Simulation summary

According to r²SCAN, LiAgAu2Ti2O6 (space group C2) (remark: no self-trapped carrier was found) has an electron self-trapping energy of 0.00 eV.